Sr2Al3Si (Pmm2) by r2SCAN -> bulk modulus B0 49 GPa